Within DFT-LDA, AgPt₈ (#139) is found to have a conventional cell volume of 268.8 Å³, a number of atoms in the cell of 18 and a volume per atom of 14.93 Å³. Pd₃PtSi₂Ge₂ (#36) was studied in r²SCAN, where its unit cell volume equals 497.1 Å³ and its number of atoms in the cell equals 32. YCaSe₂ (#123) was studied in GGA-PBEsol, where its conventional cell volume equals 95.09 Å³ and its number of formula units Z equals 1. Within r2SCAN+rVV10, Nb2PdSi2 (Immm) is found to have a unit-cell volume (10 atoms) of 151.1 Å³. Ca₂K₃SbO₆ (#70) was studied in GGA-PBEsol, where its unit-cell volume (Z = 8) equals 1419 Å³. Within DFT-LDA, Ga₂SbCl (#187) is found to have a cell volume V (Z = 2) of 208.5 Å³. PbB₂Se₄ (#97) was studied in HSE06+D3, where its volume of the unit cell (Z = 2) equals 294.3 Å³. Within HISS+SOC, TiTeH2 (Cm) is found to have a volume of the conventional unit cell of 94.64 Å³ and a number of formula units Z of 2. Within LDA+U, H₂NiO₂ (#164) is found to have a volume of the unit cell (5 atoms) of 35.25 Å³. Within PBE+D3(BJ), tantalum ditelluride (#186) is found to have a unit cell volume of 304.1 Å³ and a number of atoms in the cell of 12. Within r²SCAN, FeTiBaH₆ (#187) is found to have a cell volume (Z = 1) of 103.2 Å³ and a volume per atom of 11.47 Å³. niobium phosphide (#225) was studied in GGA-PBEsol, where its unit cell volume equals 126.6 Å³, its number of formula units Z equals 4 and its volume per atom equals 15.82 Å³. Within GGA-PBE, TiZr₂N₃ (#71) is found to have a unit cell volume (12 atoms) of 136.5 Å³. As₃GaN₄ (#156) was studied in MACE-MPA-0 (machine-learned potential), where its unit-cell volume (Z = 1) equals 123.3 Å³. TiLuB₄ (#191) was studied in r²SCAN, where its volume of the unit cell (Z = 1) equals 58.32 Å³ and its volume per atom equals 9.720 Å³. Al4PAsSb2 (I-4) was studied in GGA-PBEsol, where its unit cell volume equals 401.3 Å³ and its number of formula units Z equals 2. Within EAM (force field), CsCl-type CuTi is found to have a volume of the unit cell (2 atoms) of 29.38 Å³ and a volume per atom of 14.69 Å³. Within GGA-PBEsol, Zn₅MnTe₆ (#156) is found to have a unit cell volume (Z = 1) of 349.5 Å³. Zr₂PbSrO₆ (#25) was studied in MACE-MPA-0+D3(BJ) (machine-learned potential), where its unit cell volume equals 147.7 Å³ and its number of formula units Z equals 1. Within MACE-MPA-0 (machine-learned potential), AlGaBiAs₃ (#20) is found to have a unit-cell volume of 655.9 Å³, a number of atoms in the cell of 24 and a volume per atom of 27.33 Å³. Within r²SCAN, NiMgYbH₄ (#198) is found to have a cell volume (28 atoms) of 288.7 Å³ and a volume per atom of 10.31 Å³. Within r²SCAN, shandite-type Pb₂Pd₃Se₂ is found to have a cell volume (hexagonal axes) of 456.3 Å³ and a number of atoms in the cell of 21. Within r2SCANh, In₈NiAs₇S₃₂ (#5) is found to have a volume of the conventional unit cell (96 atoms) of 2495 Å³. Pb2HgSnSe4 (P2/m) was studied in PET-OMAD-S (machine-learned potential), where its unit cell volume (Z = 1) equals 210.8 Å³.